compound, space group, method, result
La2Co3RuAs4, "P-4m2, tetragonal", r2SCAN meta-GGA, energy above hull 116 meV/atom; cohesive energy 4.74 eV/atom; states at Fermi level 0.52 per eV per atom; unenhanced Sommerfeld coefficient 12.3 mJ/(mol K²); density 8.36 g/cm³
Mo6AlSn, Pm-3, r2SCAN meta-GGA, mean linear thermal expansion coefficient at 300 K 6.097 10⁻⁶/K; mean Grüneisen parameter at 300 K 1.764; heat capacity at constant pressure at 300 K 187.44 J/(mol K); entropy at 298.15 K 223.36 J/(mol K)